rhombohedral LiCoNbSe4 (space group R3m)
functional: GGA-PBEsol
cell volume V (hexagonal axes, Z = 3): 377.4 Å³

monoclinic AlIn3P2AsSb (space group Pm)
functional: revTPSS
cell volume V: 218.0 Å³
number of atoms in the cell: 8

2H-WS2 (space group P6_3/mmc)
functional: optB88-vdW
cell volume V: 110.4 Å³
number of formula units Z: 2

cubic ZrIrCuIn (space group F-43m)
functional: rev-vdW-DF2
cell volume V: 275.2 Å³
number of atoms in the cell: 16

tetragonal Ir2Mo2Si3Ge (space group P4mm)
functional: DFT-LDA
cell volume V: 107.4 Å³
number of formula units Z: 1

tetragonal HfZrGa2 (space group I4_1md)
functional: PET-MAD-S 1.6 (machine-learned potential)
cell volume V: 301.3 Å³
number of formula units Z: 4

tetragonal GeBi2Te4 (space group I-4m2)
functional: DFT-LDA
cell volume V (14 atoms): 449.1 Å³

Heusler Mn2VAl (space group Fm-3m)
functional: r2SCANh
cell volume V: 231.5 Å³
number of formula units Z: 4

cubic V6RuCo (space group Pm-3)
functional: optB86b-vdW
cell volume V (8 atoms): 102.7 Å³

Ho3In5 (space group Cmcm)
functional: r²SCAN
cell volume V: 809.0 Å³
number of atoms in the cell: 32
volume per atom: 25.28 Å³

trigonal Sn2GeS3 (space group P-3m1)
functional: PET-OMAD-S (machine-learned potential)
cell volume V: 132.0 Å³
number of formula units Z: 1

trigonal Mg3Mn2HgTe6 (space group P3m1)
functional: HSE
remark: not the ground state
cell volume V: 404.8 Å³
number of formula units Z: 1
volume per atom: 33.74 Å³

Hf3Fe8Zn (space group R3m)
functional: r²SCAN
cell volume V (hexagonal axes, Z = 3): 504.0 Å³

tetragonal Sr2LaInS4 (space group P4/nmm)
functional: r²SCAN
cell volume V: 427.7 Å³
number of formula units Z: 2

trigonal Ra4PtGa2 (space group P-3m1)
functional: r²SCAN
cell volume V: 317.2 Å³
number of atoms in the cell: 7

hexagonal Sn2CGe (space group P6_3mc)
functional: r²SCAN
cell volume V (8 atoms): 176.2 Å³

monoclinic Sr3RhCu3 (space group C2/m)
functional: r²SCAN
cell volume V: 700.6 Å³
number of atoms in the cell: 28

La2AgZn (space group P4/mmm)
functional: r²SCAN
cell volume V (4 atoms): 108.2 Å³

tetragonal BaPt2Ga2 (space group I4/mmm)
functional: SevenNet-0 (machine-learned potential)
cell volume V: 215.7 Å³
number of formula units Z: 2
volume per atom: 21.57 Å³

monoclinic Zn6SSeTe4 (space group Cm)
functional: MACE-MPA-0 (machine-learned potential)
cell volume V: 681.6 Å³
number of formula units Z: 2

alpha-MnS (space group Fm-3m)
functional: r2SCAN, at 300 K with vibrations
cell volume V: 140.2 Å³
number of formula units Z: 4
volume per atom: 17.52 Å³

orthorhombic BaHo2PtO5 (space group Pnma)
functional: r²SCAN
cell volume V (36 atoms): 517.0 Å³

triclinic ZnAs2F12 (space group P-1)
functional: HSE06+D3
cell volume V (Z = 1): 189.5 Å³
volume per atom: 12.63 Å³

tetragonal PbTiO2S (space group P4/mmm)
functional: r²SCAN
cell volume V: 77.03 Å³
number of formula units Z: 1

C2H10BGa (space group P212121)
functional: r2SCAN+rVV10
cell volume V (56 atoms): 496.2 Å³

cubic Ti3AlB (space group Pm-3m)
functional: MACE-MPA-0 (machine-learned potential)
cell volume V: 75.53 Å³
number of atoms in the cell: 5

cubic Pd7In (space group Fm-3m)
functional: GGA-PBEsol
cell volume V: 481.6 Å³
number of formula units Z: 4

epsilon-Fe2N-type W2C
functional: GGA-PBEsol
cell volume V: 111.0 Å³
number of atoms in the cell: 9

tetragonal AuGaSe2 (space group I-42m)
functional: r2SCAN+D3(BJ)
cell volume V (16 atoms): 414.0 Å³

MgMnSeS (space group P4/nmm)
functional: r²SCAN
cell volume V (8 atoms): 151.0 Å³

triclinic PdCoNiSn4 (space group P1)
functional: MACE-MPA-0 (machine-learned potential)
cell volume V (7 atoms): 133.3 Å³
volume per atom: 19.05 Å³

orthorhombic HfNb2Mo3 (space group Cmmm)
functional: GGA-PBEsol
cell volume V (12 atoms): 200.5 Å³